{"formula": "MoB2O6", "sg": "P1", "xc": "r2SCAN", "ρ_calc [g/cm³]": 3.25, "cohesive energy (E_coh) [eV per atom]": 6.18}
{"formula": "TiTc2Al", "sg": "Fm-3m", "xc": "r2SCAN", "ρ_calc [g/cm³]": 7.83, "energy above the convex hull of competing phases [meV atom⁻¹]": 113, "cohesive energy (E_coh) [eV per atom]": 5.61, "total density of states (TDOS) at E_F [per eV per atom]": 1.19}
{"formula": "Al1 Ga1 N2", "sg": "P3m1", "xc": "r2SCAN", "ρ_calc [g/cm³]": 4.75, "energy above the convex hull of competing phases [meV atom⁻¹]": 8, "cohesive energy (E_coh) [eV per atom]": 5.14}
{"formula": "F11 O2 P3", "sg": "P1", "xc": "r2SCAN+D4", "ρ_calc [g/cm³]": 2.48, "energy above the convex hull of competing phases [meV atom⁻¹]": 18}
{"formula": "As1 Na1 O5 Ti1", "sg": "Cmme", "xc": "r2SCAN", "ρ_calc [g/cm³]": 3.31, "energy above the convex hull of competing phases [meV atom⁻¹]": 70, "cohesive energy (E_coh) [eV per atom]": 5.10}
{"formula": "Ac4 As2 K1 Te3", "sg": "R-3m", "xc": "r2SCAN", "ρ_calc [g/cm³]": 6.60, "energy above the convex hull of competing phases [meV atom⁻¹]": 19, "cohesive energy (E_coh) [eV per atom]": 4.54, "total density of states (TDOS) at E_F [per eV per atom]": 0.28}
{"formula": "Cl11 Cs1 Hg5", "sg": "C2/m", "xc": "r2SCAN+rVV10", "ρ_calc [g/cm³]": 5.38, "energy above the convex hull of competing phases [meV atom⁻¹]": -6, "cohesive energy (E_coh) [eV per atom]": 2.16}
{"formula": "Ge5 Lu2 Rh3", "sg": "C2/c", "xc": "r2SCAN", "ρ_calc [g/cm³]": 9.80, "cohesive energy (E_coh) [eV per atom]": 5.18, "total density of states (TDOS) at E_F [per eV per atom]": 0.44}
{"formula": "lanthanum(III) fluoride (LaF3)", "sg": "Pmmn", "xc": "r2SCAN", "ρ_calc [g/cm³]": 6.41, "cohesive energy (E_coh) [eV per atom]": 6.06, "expt.": "LaF3 (P-3c1): density = 5.936 g/cm³, cohesive energy = 6.13 eV per atom (heats of formation)"}
{"formula": "double perovskite LiSr2ReO6", "sg": "I4/m", "xc": "r2SCAN", "ρ_calc [g/cm³]": 6.33, "cohesive energy (E_coh) [eV per atom]": 5.55}
{"formula": "Be1 Pd2", "sg": "I4/mmm", "xc": "r2SCAN", "ρ_calc [g/cm³]": 9.92, "cohesive energy (E_coh) [eV per atom]": 4.50, "total density of states (TDOS) at E_F [per eV per atom]": 0.30}
{"formula": "Al1 Au1 Hf1", "sg": "P3m1", "xc": "r2SCAN", "ρ_calc [g/cm³]": 11.49, "cohesive energy (E_coh) [eV per atom]": 5.03, "total density of states (TDOS) at E_F [per eV per atom]": 0.26}
{"formula": "ReGe2", "sg": "C2/m", "xc": "r2SCAN", "ρ_calc [g/cm³]": 11.40, "energy above the convex hull of competing phases [meV atom⁻¹]": 34, "cohesive energy (E_coh) [eV per atom]": 5.07, "total density of states (TDOS) at E_F [per eV per atom]": 0.38}
{"formula": "NiRhH2", "sg": "P4/nmm", "xc": "r2SCAN", "ρ_calc [g/cm³]": 9.36, "cohesive energy (E_coh) [eV per atom]": 3.66, "total density of states (TDOS) at E_F [per eV per atom]": 0.64}
{"formula": "Li2 S3 Ti1", "sg": "C2/c", "xc": "r2SCAN", "ρ_calc [g/cm³]": 2.70, "energy above the convex hull of competing phases [meV atom⁻¹]": 35, "cohesive energy (E_coh) [eV per atom]": 4.30}
{"formula": "CsMn2(PO4)2", "sg": "I-4", "xc": "r2SCAN", "ρ_calc [g/cm³]": 3.08, "energy above the convex hull of competing phases [meV atom⁻¹]": 66, "cohesive energy (E_coh) [eV per atom]": 5.10}
{"formula": "hydrogen chloride (HCl)", "sg": "R-3c", "xc": "r2SCAN+D4", "ρ_calc [g/cm³]": 1.54, "energy above the convex hull of competing phases [meV atom⁻¹]": 19, "expt.": "HCl (cubic, Fm-3m): density = 1.469 g/cm³ (107 K)"}
{"formula": "Au1 Pd1 Pt1", "sg": "Pmma", "xc": "r2SCAN", "ρ_calc [g/cm³]": 17.38, "cohesive energy (E_coh) [eV per atom]": 4.45, "total density of states (TDOS) at E_F [per eV per atom]": 0.94}
{"formula": "Ac1 Br2 F1", "sg": "P63/mmc", "xc": "r2SCAN+rVV10", "ρ_calc [g/cm³]": 5.85, "energy above the convex hull of competing phases [meV atom⁻¹]": 8, "cohesive energy (E_coh) [eV per atom]": 5.05}
{"formula": "sodium tellurate(VI) (Na2TeO4)", "sg": "C2/c", "xc": "PBE", "ρ_calc [g/cm³]": 4.02, "energy above the convex hull of competing phases [meV atom⁻¹]": 30, "cohesive energy (E_coh) [eV per atom]": 3.81, "expt.": "Na2TeO4 (orthorhombic, Pbcn): density = 4.28 g/cm³ (measured density)"}
{"formula": "Ru2 Sc1 Si2", "sg": "I4/mmm", "xc": "r2SCAN+rVV10", "ρ_calc [g/cm³]": 6.47, "cohesive energy (E_coh) [eV per atom]": 6.29, "total density of states (TDOS) at E_F [per eV per atom]": 0.48}
{"formula": "cryolite-type sodium hexafluoroscandate", "xc": "r2SCAN+rVV10", "ρ_calc [g/cm³]": 2.99, "energy above the convex hull of competing phases [meV atom⁻¹]": -15, "cohesive energy (E_coh) [eV per atom]": 4.84, "expt.": "density = 2.87 g/cm³ (β, X-ray density, X-ray diffraction)"}
{"formula": "Ca1 Hg1 In7 Sr1", "sg": "P4mm", "xc": "r2SCAN", "ρ_calc [g/cm³]": 6.68, "cohesive energy (E_coh) [eV per atom]": 2.48, "total density of states (TDOS) at E_F [per eV per atom]": 0.28}
{"formula": "PmMg12Bi9", "sg": "Immm", "xc": "r2SCAN", "ρ_calc [g/cm³]": 5.48, "energy above the convex hull of competing phases [meV atom⁻¹]": 94, "total density of states (TDOS) at E_F [per eV per atom]": 0.11}